Computed values

Within PET-OMat-S (machine-learned potential), NbAl12 [Im-3, no. 204] is found to have a unit cell volume (26 atoms) of 451.2 Å³. Within rVV10, Zr2S2SeTe [P3m1, no. 156] is found to have a unit-cell volume of 154.2 Å³ and a number of atoms in the cell of 6. Ca5Si2N6 [C2/m, no. 12] was studied in r2SCAN, where its volume of the unit cell (Z = 4) equals 735.3 Å³. Within r2SCAN+rVV10, Sn2ReMoS8 [P3m1, no. 156] is found to have a unit cell volume (Z = 1) of 244.2 Å³. Within r2SCAN+rVV10, Ni3Al2 [Fdd2, no. 43] is found to have a volume of the conventional unit cell (40 atoms) of 458.4 Å³ and a volume per atom of 11.46 Å³. Within PET-OMAD-S+D3(BJ) (machine-learned potential), CO2 [Fddd, no. 70] is found to have a cell volume V of 386.6 Å³ and a number of formula units Z of 16. Within PBEsol, GaBSb2 [R3m, no. 160] is found to have a cell volume V (hexagonal axes) of 274.6 Å³, a number of formula units Z of 3 and a volume per atom of 22.89 Å³. Cu2InAlSe4 [I-4, no. 82] was studied in BLYP+D3, where its cell volume V (16 atoms) equals 375.8 Å³. body-centered cubic Ag was studied in EAM (force field), where its unit-cell volume equals 35.34 Å³, its number of atoms in the cell equals 2 and its volume per atom equals 17.67 Å³. Ba2SmZrO6 [C2/m, no. 12] was studied in PBEsol, where its unit-cell volume equals 307.0 Å³, its number of formula units Z equals 2 and its volume per atom equals 15.35 Å³. Sn3STe2 [I4/mmm, no. 139] was studied in PBE, where its unit cell volume (12 atoms) equals 362.1 Å³. Na8Se3O [Pm-3m, no. 221] was studied in r2SCAN, where its cell volume (12 atoms) equals 271.4 Å³. Rb2PbCl6 [Fm-3m, no. 225] was studied in r2SCAN, where its unit cell volume (Z = 4) equals 1079 Å³ and its volume per atom equals 29.98 Å³. FeInHf2O6 [P21/c, no. 14] was studied in r2SCAN+U, where its unit cell volume equals 546.4 Å³ and its number of atoms in the cell equals 40. Within r2SCAN+D3(BJ), TiBr2 [C2/m, no. 12] is found to have a cell volume V of 280.6 Å³ and a number of atoms in the cell of 12. CuScP2Se6 [P-31c, no. 163] was studied in r2SCAN+rVV10, where its volume of the conventional unit cell equals 463.8 Å³, its number of formula units Z equals 2 and its volume per atom equals 23.19 Å³.